DFT results

- orthorhombic K4AgInH8 [Cmmm]: PET-OMAD-S (machine-learned potential) unit cell volume (Z = 2) 532.2 Å³
- cubic Rb6Bi2SC4O16 [Fd-3]: PBEsol unit cell volume 4071 Å³, number of atoms in the cell 232, volume per atom 17.55 Å³